Formula; Space group; System; Theory; Remark; Maximum power factor per unit relaxation time (PF/τ) for Seebeck magnitudes ≥ 100 μV/K at 600 K [×10¹⁰ W/(m K² s)]; Maximum power factor per unit relaxation time (PF/τ) for Seebeck magnitudes ≥ 100 μV/K at 900 K [×10¹⁰ W/(m K² s)]
AgCuIn2Te2Se2; C2; mobile electrons; r²SCAN+SOC; The undoped crystal's own electrons and holes change the coefficient by 10 μV/K or more up to 10¹⁸ per cm³ at 600 K and up to 10¹⁹ at 900 K, and the second set's often at heavier doping and lower temperature too. Those values hang on the gap, and on giving electrons and holes the same relaxation time. r2SCAN usually makes a gap too narrow. HSE06 gives these bands a gap of 0.65 eV; 2.1; 5.2